According to PBEsol, B-Ta2O5 (space group C2/c) has a volume of the conventional unit cell (Z = 4) of 335.2 Å³ and a volume per atom of 11.97 Å³.
According to optB88-vdW, tetragonal barium titanate has a cell volume V (Z = 1) of 66.81 Å³ and a volume per atom of 13.36 Å³.
At the r2SCAN+rVV10 level, BaZnSbF (space group No. 129) shows a unit cell volume (8 atoms) of 189.8 Å³ and a volume per atom of 23.73 Å³.
At the r2SCAN level, Sr2TaSnO6 (space group No. 123) shows a volume of the conventional unit cell (10 atoms) of 136.2 Å³ and a volume per atom of 13.62 Å³.